Calculated properties

CaSc2S4 [Pnma], at 300 kelvin by DFT-r2SCAN => median mean free path Λ of thermal energy carriers 15 nm, median vg (heat carriers) 3.2 km s⁻¹, median lifetime of heat-carrying phonons 4.4 ps
K2ReH9 (potassium nonahydridorhenate) [P-62m], at 300 kelvin by DFT-r2SCAN => median mean free path Λ of thermal energy carriers 15 nm, median vg (heat carriers) 1.7 km s⁻¹, median lifetime of heat-carrying phonons 8.3 ps
RbLuSe2 [R-3m], at 600 kelvin by r2SCAN+rVV10 => median mean free path Λ of thermal energy carriers 9.3 nm, median vg (heat carriers) 1.7 km s⁻¹, median lifetime of heat-carrying phonons 5.3 ps
MgMnGa4Se8 [P-4], at 600 K by r2SCAN+rVV10 => median mean free path Λ of thermal energy carriers 43 nm, median vg (heat carriers) 2.1 km s⁻¹, median lifetime of heat-carrying phonons 18 ps
Cu2B2SeS3 [C2], at 300 kelvin by DFT-r2SCAN => median mean free path Λ of thermal energy carriers 190 nm, median vg (heat carriers) 3.5 km s⁻¹, median lifetime of heat-carrying phonons 44 ps
Ba2Mn2Bi2O [P6_3/mmc], at 600 kelvin by r2SCAN+rVV10 => median mean free path Λ of thermal energy carriers 16 nm, median vg (heat carriers) 1.6 km s⁻¹, median lifetime of heat-carrying phonons 11 ps
sillimanite (Al2SiO5), at 300 kelvin by DFT-r2SCAN => median mean free path Λ of thermal energy carriers 55 nm, median vg (heat carriers) 4.6 km s⁻¹, median lifetime of heat-carrying phonons 11 ps
CsTbCdSe3 [Cmcm], at 300 kelvin by r2SCAN+rVV10 => median mean free path Λ of thermal energy carriers 13 nm, median vg (heat carriers) 1.4 km s⁻¹, median lifetime of heat-carrying phonons 9.9 ps
GdUH2I4 [P-6m2], at 300 kelvin by r2SCAN+rVV10 => median mean free path Λ of thermal energy carriers 38 nm, median vg (heat carriers) 1.7 km s⁻¹, median lifetime of heat-carrying phonons 21 ps
ZnNiF4 [P-1], at 300 kelvin by r2SCAN+U => median mean free path Λ of thermal energy carriers 8.1 nm, median vg (heat carriers) 2.5 km s⁻¹, median lifetime of heat-carrying phonons 3.0 ps
MgGaON [Pca21], at 600 K by DFT-r2SCAN => median mean free path Λ of thermal energy carriers 68 nm, median vg (heat carriers) 3.7 km s⁻¹, median lifetime of heat-carrying phonons 16 ps
CoTiO3 [R-3], at 600 K by r2SCAN+U => median mean free path Λ of thermal energy carriers 21 nm, median vg (heat carriers) 3.9 km s⁻¹, median lifetime of heat-carrying phonons 4.3 ps
P2S7 [P2_1/c], at 300 kelvin by r2SCAN+rVV10 => median mean free path Λ of thermal energy carriers 6.5 nm, median vg (heat carriers) 1.6 km s⁻¹, median lifetime of heat-carrying phonons 3.8 ps
CdBeO2 [I-42d], at 600 kelvin by DFT-r2SCAN => median mean free path Λ of thermal energy carriers 21 nm, median vg (heat carriers) 2.8 km s⁻¹, median lifetime of heat-carrying phonons 6.7 ps
BaSm2PdO5 [P4/mbm], at 300 kelvin by DFT-r2SCAN => median mean free path Λ of thermal energy carriers 12 nm, median vg (heat carriers) 2.5 km s⁻¹, median lifetime of heat-carrying phonons 5.2 ps
Ca2PtO4 [Pbam], at 300 kelvin by DFT-r2SCAN => median mean free path Λ of thermal energy carriers 42 nm, median vg (heat carriers) 3.1 km s⁻¹, median lifetime of heat-carrying phonons 13 ps
Ag2CoCr2S6 [C2/m], at 600 kelvin by DFT-r2SCAN => median mean free path Λ of thermal energy carriers 10 nm, median vg (heat carriers) 2.7 km s⁻¹, median lifetime of heat-carrying phonons 3.2 ps